Calculated properties

We ran PET-MAD-S 1.6 (machine-learned potential) on AuHf₂Nb (P4/mmm) and found that its volume of the conventional unit cell is 78.06 Å³ and its number of atoms in the cell is 4.
We ran GGA-PBEsol on BaRhGa3 (I4mm) and found that its volume of the conventional unit cell is 209.4 Å³ and its number of formula units Z is 2.
We ran GGA-PBEsol on AuCo₂V₂ (P4/mbm) and found that its volume of the conventional unit cell (Z = 2) is 124.1 Å³.
We ran HSE on Nb₄W (C2/m) and found that its volume of the conventional unit cell is 173.1 Å³, its number of atoms in the cell is 10 and its volume per atom is 17.31 Å³.
When Pt₆Rh₂Ru (C2/m) is calculated with r²SCAN+SOC, the volume of the conventional unit cell is 265.1 Å³ and the number of formula units Z is 2.
We ran r²SCAN on Nb6PtIn (Pm-3) and found that its volume of the conventional unit cell (8 atoms) is 143.4 Å³.
We ran LDA on TaGeSi (I4mm) and found that its volume of the conventional unit cell is 89.02 Å³ and its number of formula units Z is 2.
We ran PET-OMat-S (machine-learned potential) on CoRh₄ (I4/m) and found that its volume of the conventional unit cell is 135.2 Å³ and its number of atoms in the cell is 10.
We ran PET-MAD-S 1.6 (machine-learned potential) on ordered Cd₀.₈Hg₀.₂S (Imm2) and found that its volume of the conventional unit cell (20 atoms) is 510.7 Å³ and its volume per atom is 25.53 Å³.
When Co₆NiTi₅ (Immm) is calculated with PET-OMat-S (machine-learned potential), the volume of the conventional unit cell (Z = 2) is 301.9 Å³ and the volume per atom is 12.58 Å³.
When F₄NRb₂Ta (P4mm) is calculated with r²SCAN+rVV10, the volume of the conventional unit cell is 154.9 Å³, the number of atoms in the cell is 8 and the volume per atom is 19.36 Å³.
We ran GGA-PBEsol on CsRb₂TaTe₄ (I-42m) and found that its volume of the conventional unit cell (16 atoms) is 687.4 Å³.
We ran SevenNet-0 (machine-learned potential) on EuNSbSn (P3m1) (remark: doubtful: it relaxed to a cell whose proportions differ from the given one's by over 8%) and found that its volume of the conventional unit cell is 97.70 Å³ and its number of formula units Z is 1.
We ran GGA-PBEsol on BaMnO₆W (P312) and found that its volume of the conventional unit cell is 127.6 Å³ and its number of formula units Z is 1.
We ran PET-OMat-S (machine-learned potential) on Co₃GePdSi₃ (Pm) and found that its volume of the conventional unit cell is 103.6 Å³ and its number of atoms in the cell is 8.
When ordered In₀.₅Al₀.₅N (P3m1) is calculated with PET-OMat-S+D3(BJ) (machine-learned potential), the volume of the conventional unit cell (12 atoms) is 155.8 Å³.